First-principles data

Formula	Symmetry	System	Method	Result
Y2CTe	R-3m	temperature: 300	Boltzmann equation in r²SCAN	average phonon linewidth-to-frequency ratio at 300 K from the Boltzmann transport equation with r2SCAN 2.37 %; off-diagonal fraction κ_OD/κ_L at 300 K (BTE, r2SCAN) 2.26 %
tetragonal cesium lead silicide (Cs2PbSi)	I-4c2	temperature: 300	Boltzmann equation in r²SCAN	average phonon linewidth-to-frequency ratio at 300 K from the Boltzmann transport equation with r2SCAN 10.08 %
orthorhombic thallium silver manganese telluride (TlAgMn3Te4)	Ima2	temperature: 300	Boltzmann equation in r²SCAN+rVV10	average phonon linewidth-to-frequency ratio at 300 K from the Boltzmann transport equation with r2SCAN 6.71 %; off-diagonal fraction κ_OD/κ_L at 300 K (BTE, r2SCAN) 30.30 %